formula, space group, theory, result
manganese titanium telluride Mn2TiTe4, #12, r2SCAN, cell volume 364.7 Å³; number of atoms in the cell 14
intermetallic CaYCu2Ga4, #38, SevenNet-l3i5 (machine-learned potential), volume of the unit cell 291.3 Å³; number of formula units Z 2